Computed values

Formula, Symmetry, Case, Method, Compression modulus [GPa]
Ba2MgTaO6, "Fm-3m, no. 225", -, r2SCAN+rVV10, 132
In2AsBi, "I-42d, no. 122", -, PET-MAD-S 1.6+D3(BJ) (machine-learned potential), 47
Ba3LaO4, "C2/m, no. 12", -, HISS, 89
HfTi2Rh2NiAl3, "Amm2, no. 38", -, DFT (PBEsol), 165
La2RuZnC, "P4/mmm, no. 123", -, r2SCAN meta-GGA, 94
Ta4Pt5, I4/mmm, -, PET-OMat-S (machine-learned potential), 229
C6H20CoN2O12, "P-1, no. 2", -, r2SCAN+U+rVV10, 27
Y2NiRh, "Fm-3m, no. 225", -, r2SCAN meta-GGA, 103
Zr4AlC2, "Cmcm, no. 63", -, r2SCAN meta-GGA, 152
Sc5Ru, C2/m, -, r2SCAN meta-GGA, 67
Na2ZnFeF6, "Amm2, no. 38", 2/2 superlattice, MACE-MPA-0 (machine-learned potential), 55
KU2(PO4)3, "R-3c, no. 167", -, r2SCAN+U, 78
Mo3CrFe6Ge2, P3m1, -, r2SCAN meta-GGA, 197
Fe2RhPd, "P4/mmm, no. 123", -, r2SCAN meta-GGA, 189
K2SO4, Pnma, -, revPBE+D3, 30
Ca2Pd3CuAs4, "P-4m2, no. 115", -, r2SCAN meta-GGA, 98
V3Zn2N, P4132, -, r2SCAN meta-GGA, 210
Ba2ZnS3, Pnma, -, r2SCAN+rVV10, 50
Sc2PdAu, "P4/mmm, no. 123", -, r2SCAN meta-GGA, 119
VCuZnAl, "P4mm, no. 99", -, r2SCAN meta-GGA, 126
Ni3Ir, Pm-3m, -, r2SCAN meta-GGA, 238
Fe4Co5, "I4/mmm, no. 139", -, EAM (force field), 149
MnW(PO4)2, "P2_1/m, no. 11", -, r2SCAN+U, 53
Ga3O3(PO4), "R3m, no. 160", -, r2SCAN+rVV10, 177
ZrRh, "Pnma, no. 62", -, r2SCAN meta-GGA, 167
Hf2Ta2C3, C2/m, -, r2SCAN meta-GGA, 232
Li2HgGeS2Se2, C2, -, DFT (PBEsol), 40
CoNiHf3Si4, "Cm, no. 8", -, PET-OMat-S (machine-learned potential), 164
Ta6CoGa2, "P-62m, no. 189", -, r2SCAN meta-GGA, 210
SrCaAu2In4, "Amm2, no. 38", -, r2SCAN meta-GGA, 59
CuInMo2O8, "C2/c, no. 15", -, r2SCAN meta-GGA, 134
Sc3Pt4Zn, "P4/mmm, no. 123", -, r2SCAN meta-GGA, 159